Calculated properties

Task: estimate the r2SCAN+SOC result for monoclinic sodium cerate (C2/m, #12).
Answer: VB spin splitting 0.00 meV, valence-band linear Rashba/Dresselhaus spin-splitting coefficient 0.00 eV Å, SOC-induced conduction-band spin splitting 0.00 meV and conduction band spin splitting parameter α_c 0.00 eV Å

Q: What does r2SCAN+SOC give for tetragonal K2CuIBr6 (I4/mmm, #139)?
A: The VB spin splitting is 0.00 meV, the valence-band linear Rashba/Dresselhaus spin-splitting coefficient is 0.00 eV Å, the SOC-induced conduction-band spin splitting is 0.00 meV and the conduction band spin splitting parameter α_c is 0.00 eV Å.

Q: What does r2SCAN+SOC give for tetragonal potassium alanate (I4_1/a, #88)?
A: The VB spin splitting is 0.00 meV, the valence-band linear Rashba/Dresselhaus spin-splitting coefficient is 0.00 eV Å, the SOC-induced conduction-band spin splitting is 0.00 meV and the conduction band spin splitting parameter α_c is 0.00 eV Å.

Q: What does r2SCAN+SOC give for orthorhombic Cs4U2V2O13 (cesium uranium vanadium oxide) (Pmmn, #59)?
A: The VB spin splitting is 0.00 meV, the valence-band linear Rashba/Dresselhaus spin-splitting coefficient is 0.00 eV Å, the SOC-induced conduction-band spin splitting is 0.00 meV and the conduction band spin splitting parameter α_c is 0.00 eV Å.

Task: estimate the r2SCAN+SOC result for monoclinic Bi14O20(SO4) (Cm, #8).
Answer: VB spin splitting 22 meV, valence-band linear Rashba/Dresselhaus spin-splitting coefficient 0.13 eV Å, SOC-induced conduction-band spin splitting 0.00 meV and conduction band spin splitting parameter α_c 0.12 eV Å

Q: What does r2SCAN+SOC give for monoclinic RuTeSe (P2_1/c, #14)?
A: The VB spin splitting is 0.00 meV, the valence-band linear Rashba/Dresselhaus spin-splitting coefficient is 0.00 eV Å, the SOC-induced conduction-band spin splitting is 0.00 meV and the conduction band spin splitting parameter α_c is 0.00 eV Å.

Q: What does r2SCAN+SOC give for rhombohedral Na2PbHgBr6 (sodium lead mercury bromide) (R3, #146)?
A: The VB spin splitting is 17 meV, the valence-band linear Rashba/Dresselhaus spin-splitting coefficient is 0.20 eV Å, the SOC-induced conduction-band spin splitting is 7 meV and the conduction band spin splitting parameter α_c is 0.20 eV Å.

Q: What does r2SCAN+SOC give for tetragonal C6H8FNO2 (P4_1, #76)?
A: The VB spin splitting is 0.00 meV and the SOC-induced conduction-band spin splitting is 0.00 meV.